First-principles data

r2SCAN+rVV10 run on Mg₂O(CN₂) (C2/m) finished: energy of formation = -1.50 eV per atom
r²SCAN run on BiNi₂SnO₆ (0001) (R3), Ni-terminated, with 3 O and Sn beneath finished: work function = 5.70 eV
r2SCAN+rVV10 run on CaSb₂Te₄ (R-3m), at 300 K finished: frequency below which heat is carried in 100 nm grains (50%) = 46 cm-1, frequency below which heat is carried in 100 nm grains (90%) = 105 cm-1
r²SCAN run on Cr₂In₄Se₇S (Cm) finished: density of states within about 0.4 eV of the Fermi level = 0.290 states/eV per atom, spin polarisation near the Fermi level = 45.49 %, largest spin moment on one atom = 3.479 μB, energy of mixing from CrIn2Se4 and CrIn2S4 in the Imma structure = 4.848 meV/atom
r²SCAN run on MgZn4Al2 (C2/m) (remark: doubtful) finished: density of states within about 0.2 eV of the Fermi level = 0.295 states/eV per atom
r2SCAN with HSE06 band edges run on film of Zr₃V on HfSiO₄ (remark: a learned potential made the glass; doubtful) finished: hole barrier = 4.903 eV
PBEsol, with HSE06's band energies run on LiBaP (P-6m2) finished: acoustic phonons' share of the electrons' resistance, to the nearest 5% = 5 %, momentum relaxation time of electrons = 19 fs, electron mobility from full matrix elements, along the best axis = 220 cm²/(V s), size of the Seebeck coefficient with 10¹⁸ electrons per cm³, by that model = 320 μV/K, electrons' density-of-states mass on HSE06's bands = 0.32 mₑ, electron mobility in the basal plane, where the crystal is tetragonal, trigonal or hexagonal = 85 cm²/(V s)
r²SCAN run on Sc₃BiPO (P2₁/m) finished: electrons per atom (filled shells, Sc 3d) = 1.7, band centre from the Fermi level (filled shells, Sc 3d) = -3.20 eV, electrons per atom (filled shells, Bi 6s) = 1.7, band centre from the Fermi level (filled shells, Bi 6s) = -11.29 eV, electrons per atom (filled shells, Bi 6p) = 4.1, band centre from the Fermi level (filled shells, Bi 6p) = -2.68 eV